r²SCAN gives MgPd4Zn (C2/m) an energy above hull of 37 meV/atom, a cohesive energy of 3.76 eV/atom, a states at Fermi level of 0.30 per eV per atom, an unenhanced Sommerfeld coefficient of 4.26 mJ/(mol K²) and a density of 9.69 g/cm³.
r²SCAN predicts that Mg8Rh2Pd (C2/m, no. 12) has an energy above hull of 24 meV/atom, a cohesive energy of 2.98 eV/atom, a states at Fermi level of 0.32 per eV per atom, an unenhanced Sommerfeld coefficient of 8.4 mJ/(mol K²) and a density of 4.35 g/cm³.